Simulation summary

* Ba3Sc2Cu6In2O5 in Pmm2, orthorhombic: GGA-PBEsol specific surface energy of the easiest face in its most favourable termination 0.47 J/m2, work function of the most stable termination of the lowest-energy surface 1.92 eV